Simulation summary

We ran r²SCAN, harmonic on Rh4SnB2 [I4/mcm] (element: Sn) and found that its 1D u_rms(Sn) at 298 K (r2SCAN) is 0.071 Å.